Calculated properties

triclinic KInSn2Se6 [P1] / r2SCAN+rVV10 / cell volume V: 309.8 Å³ / number of atoms in the cell: 10
tetragonal BiOBr / SevenNet-l3i5+D3(BJ) (machine-learned potential) / cell volume V: 123.9 Å³ / number of formula units Z: 2 / volume per atom: 20.65 Å³
beta-Si3N4 [P6_3/m] / GGA-PBE / cell volume V: 148.9 Å³ / number of formula units Z: 2 / volume per atom: 10.64 Å³
KB6 [Pm-3m] / BLYP / cell volume V: 76.44 Å³ / number of atoms in the cell: 7
post-perovskite Mn2O3 / r2SCAN+U / cell volume V: 190.2 Å³ / number of atoms in the cell: 20
cubic Zr3Pd4Bi4 [P-43m] / r²SCAN / cell volume V (11 atoms): 267.7 Å³
tetragonal PbHg4F10 [I4/m] / r²SCAN / cell volume V: 442.5 Å³ / number of atoms in the cell: 30 / volume per atom: 14.75 Å³
tetragonal Mg3HgAg2 [P4/mmm] / SevenNet-0 (machine-learned potential) / cell volume V: 116.9 Å³ / number of formula units Z: 1
TiGe2O6 [C222] / GGA-PBE / cell volume V (Z = 2): 325.9 Å³
Ti2Pt3Cu3 [R32] / GGA-PBEsol / cell volume V (hexagonal axes): 336.9 Å³ / number of formula units Z: 3 / volume per atom: 14.04 Å³
benitoite-type KMgP3O9 / r2SCAN0 / cell volume V: 367.4 Å³ / number of formula units Z: 2
trigonal NiIn2 [P-3m1] / GGA-PBEsol / cell volume V: 56.47 Å³ / number of atoms in the cell: 3